| Crystal | Symmetry | Functional | Mean free path of electrons at 300 K [nm] |
|---|---|---|---|
| Y2InSe | Cmcm | phonons alone in PBEsol, at 300 K | 5.9 |